Task: estimate the r2SCAN+U shifted to the HSE06 gap result for CsSrUBr$_6$ (P$\bar{3}$1c).
Answer: ordinary index n$_o$ at 589 nm (E ⊥ c) 1.71 and refractive index along the c axis at 589 nm 1.69

Task: estimate the r2SCAN+rVV10 shifted to the HSE06 gap result for Rb2NpBr4F2 (C2/m).
Answer: refractive index (589 nm, 50° from c) 1.68, principal refractive index at 589 nm (38° from a) 1.79 and real part of the refractive index for E ∥ b at 589 nm 1.81

Q: What does r2SCAN shifted to the HSE06 gap + spin-orbit coupling give for BiSb$_3$Te$_6$ (R3m)?
A: The ordinary index n$_o$ at 589 nm (E ⊥ c) is 4.29 and the refractive index along the c axis at 589 nm is 5.93.

Q: What does r2SCAN+rVV10 shifted to the HSE06 gap give for ZnIn$_2$Se$_3$S (P1)?
A: The refractive index n at 62° from [010] (λ = 589 nm) is 2.77, the refractive index (589 nm, 21° from c) is 2.91 and the refractive index n at 45° from [010] (λ = 589 nm) is 2.93.

Task: estimate the r2SCAN+rVV10 shifted to the HSE06 gap result for C$_{12}$H$_{20}$O$_4$ (P2$_1$).
Answer: real part of the refractive index for E ∥ b at 589 nm 1.60, principal refractive index at 589 nm (15° from a) 1.62 and refractive index (589 nm, 37° from c) 1.64

Q: What does r2SCAN+rVV10 shifted to the HSE06 gap give for KCaI$_2$Br (P2$_1$/m)?
A: The principal refractive index at 589 nm (6° from a) is 1.83, the n(589 nm) nearly ⊥ ab is 1.84 and the real part of the refractive index for E ∥ b at 589 nm is 1.86.

Task: estimate the r2SCAN+rVV10 shifted to the HSE06 gap result for RbBiBeS$_3$ (P2$_1$/m).
Answer: principal refractive index at 589 nm (17° from a) 2.33, real part of the refractive index for E ∥ b at 589 nm 2.65 and refractive index (589 nm, 33° from c) 2.69

Task: estimate the r2SCAN+rVV10 shifted to the HSE06 gap result for Zr(HPO$_3$)$_2$ (P$\bar{3}$m1).
Answer: ordinary index n$_o$ at 589 nm (E ⊥ c) 1.75 and refractive index along the c axis at 589 nm 1.68